Computed values

At the r²SCANh level, In4NP2As (space group Pm) shows a volume of 23.2 Å³/atom.
At the r²SCAN level, Mg2ZrSnO6 (space group R3, no. 146) (remark: without LO-TO splitting) shows a highest zone-center phonon of 723 cm-1.
According to RPA@r²SCAN, Pd3Sb (space group Pm-3m, no. 221) has a formation energy of -0.41 eV/atom.
According to PBE0, CuAl7W12O48 (space group P1, no. 1) has a volume of 15.6 Å³/atom.